Calculated properties

Crystal	Space group	Theory	Spectral width of the indefinite-permittivity range [eV]	Interband ε2 averaged over 800–2500 nm
Rh8AuB5	No. 12	r²SCAN	0.00	36
La4Sn	Imma	r²SCAN	0.00	56
BaAg5Al7	Imm2	r²SCAN	0.00	46
Ca2In6Ga	No. 65	r²SCAN	0.00	55
La4Zn3Si	P4/mmm	r²SCAN	0.00	42
La2Pt4In5	No. 69	r²SCAN	0.00	36
Sr2Pt2Zn15	No. 166	r²SCAN	0.00	69
La6SbP2Se3	No. 12	r²SCAN+rVV10	0.00	4.3
MgCu5	No. 155	r²SCAN	0.00	23
Y2Sc	No. 160	r²SCAN	0.00	31
Ca2Ag5Al4	No. 69	r²SCAN	0.00	47
Sr3Mg4Au4	Immm	r²SCAN	0.00	50
Rh5SnGe	No. 123	r²SCAN	0.00	54
Mg6Zn2Sn	Immm	r²SCAN	0.00	63
CaAu3AlSn	No. 15	r²SCAN	0.00	59
MoNi5Zn4	No. 123	r²SCAN	0.00	45
TmRh4B4	No. 137	r²SCAN	0.00	31
Fe3Co5	No. 65	r²SCAN	0.00	14
MgTaNi2	No. 123	r²SCAN	0.00	37
Y6Ru5Ga	Immm	r²SCAN	0.00	46
RhPt2Zn4	I4/mmm	r²SCAN	0.00	20
Sr2Ag4Sn3Bi	No. 115	r²SCAN	0.00	34
Sr3Pd2Au	No. 65	r²SCAN	0.00	17
La2Mg3Al	R-3m	r²SCAN	0.00	44
Ni6Al3Si	No. 11	r²SCAN	0.00	26
PdAuZn4	No. 12	r²SCAN	0.00	21
Ni8Ga2Sb	No. 12	r²SCAN	0.00	38
Sc2Cu3	No. 43	r²SCAN	0.00	55
Au4In2AlSn3	No. 156	r²SCAN	0.00	54
BaSrGa3	No. 63	r²SCAN	0.00	24
Mg8PdPt2	No. 71	r²SCAN	0.00	42
Sc2CuGa2	No. 12	r²SCAN	0.00	39